First-principles data

YInHfTe5 (space group P31m) by r2SCAN+rVV10 -> magnetic moment 0.00 μB per atom
Ga7Ge2 (space group #38) by r2SCAN -> calculated band gap Eg 0.00 eV
BaNaAs (space group #194) by sX-LDA (remark: doubtful: the gap is so narrow that the bands may be crossed or inverted) -> calculated Eg^dir 0.059 eV
Ni5VAs (space group #123) by PBEsol+DMFT -> long-time d-shell moment in the paramagnet (maximum over sites) 0.833 μ_B, largest unscreened (instantaneous) d-shell local moment 2.034 μ_B, QP mass enhancement 1.610
cesium tetrabromothallate(III) (space group #19) by r2SCAN and r2SCAN+rVV10 -> high-frequency dielectric constant 3.57, vibrational part of the static dielectric constant 3.47, real part of the refractive index 1.89, refractive index anisotropy (Δn) 0.007, R (below Eg) 0.095, electronic polarizability 24.3 Å³ per formula unit
Cu2CdSiSe4 (space group Pmn21), holes by HSE06 + SOC -> thermopower at 900 K for a doping level of 1e+18 cm⁻³ 683 μV/K, thermopower at 900 K for a doping level of 1e+19 cm⁻³ 486 μV/K, thermopower at 900 K for a doping level of 1e+20 cm⁻³ 297 μV/K, thermopower at 900 K for a doping level of 1e+21 cm⁻³ 143 μV/K
Ag5Sr (space group #191), (11-20)-plane biaxial strain: -1.5% by PBEsol -> lowest zone-center optical phonon frequency (negative if imaginary) 52.73 cm⁻¹
ZnMnAgAsTe4 (space group #82), cell parameters taken from AgLiMnAsTe4 by PBEsol+DMFT -> long-time d-shell moment in the paramagnet (maximum over sites) 4.788 μ_B, largest unscreened (instantaneous) d-shell local moment 4.811 μ_B
Tl2MnSnTe4 (space group I-42m) by r2SCAN+rVV10 and PBEsol+U -> maximum longitudinal piezoelectric coefficient e33* 0.07 C/m², highest longitudinal piezoelectric charge constant d 2.3 pC/N, largest shear piezoelectric strain coefficient 4.5 pC/N, magnitude of the hydrostatic piezoelectric strain constant 0.0 pC/N, max. longitudinal piezo voltage constant g 8.6 mV m/N, largest squared electromechanical coupling coefficient for thickness vibration 0.0 %
melt-quenched amorphous (In2O3)0.176(ZnO)0.341(SnO2)0.318(GeO2)0.165 by r2SCAN+rVV10 (remark: a learned potential made the glass) -> electronic dielectric constant 4.14, static dielectric constant (electronic + ionic) 14.5
ZnPtCoHf (space group #216) by r2SCAN -> lightness (L*) 75, a* -1, yellowness (b*) 3, C*ab 4
Pd3As2O8 (space group #2) by r2SCAN -> compression modulus 48 GPa
RbLiCmO3 (space group #63) by r2SCAN -> SOC-corrected formation energy -2.421 eV/atom, DOS at the Fermi level (SOC included) 0.24 per eV per atom
AuBa (space group #63) by r2SCAN -> DOS at the Fermi level (SOC included) 0.73 per eV per atom
(110) AlCaB3O7 surface (space group #67), outermost layer a half layer of BO, subsurface O, from the bulk band edges by HSE06 -> surface electron affinity χ 1.85 eV
Ag3(CO3)2 (space group P-1), at 300 K by r2SCAN+rVV10 -> median mean free path of heat-carrying phonons 5.0 nm, median group speed of heat-conducting phonon modes 1.8 km s⁻¹, median heat-carrier lifetime 3.3 ps
V8Ru (space group I4/mmm) by r2SCAN -> optical absorption per unit volume of a small spherical particle in water between 400 and 700 nm 9.4 μm²/μm³, optical absorption per unit volume of a small spherical particle in water between 700 and 1350 nm 4.8 μm²/μm³
Sn2MgSc2 (space group #127) by r2SCAN -> Sc 3d partial density of states at the Fermi level per eV per Sc atom 0.66, Sn 5s partial density of states at the Fermi level per eV per Sn atom 0.005, Sn 5p partial density of states at the Fermi level per eV per Sn atom 0.16
Al3Sc(111)/rhombohedral trifluoride-type AlF3(01−12) by r2SCAN+rVV10 -> equilibrium interface separation deq 1.87 Å
A15 Ti3Sb, Ga_Sb, x_Ga = 12.5% by r2SCAN -> electronic density of states near the Fermi level (within about 0.4 eV) 1.388 states/eV per atom
(001) orthorhombic perovskite barium zirconium sulfide surface, outermost layer 2 S, subsurface S, from the bulk band edges by HSE06 -> surface ionization energy 6.59 eV
W13TaTi4 (space group #8), far configuration by vdW-DF-cx (remark: doubtful: it includes the strain energy of another functional's geometry) -> defect–defect interaction energy (negative if attractive) 0.041 eV
K2LiRhBr6 (space group P-3m1) by HSE06 -> calculated direct gap Eg^dir 2.90 eV, calculated fundamental gap including spin–orbit effects 2.80 eV
silver difluoride (space group #140) by r2SCAN -> elastic shear modulus 18.2 GPa, Young's modulus of elasticity 49.9 GPa, ν 0.37, volumetric mass density 5.85 g/cm^3, B 62.5 GPa, elastic anisotropy index Aᵁ 0.21 [experiment: AgF2 (Pbca): density 5.942 g/cm³ (293 K)]